Computed values

## TaRh (P4/mmm, #123)
PBEsol+SOC results
conventional cell volume (2 atoms): 30.75 Å³
volume per atom: 15.37 Å³